compound & space group & theory & result \\
\hline
Mo3NTi & P4/nmm, #129 & r2SCAN & unit cell volume (10 atoms) 133.4 Å³ \\
Mg3Sn2Te5 & C2/m, #12 & r2SCAN & unit cell volume 579.5 Å³; number of formula units Z 2 \\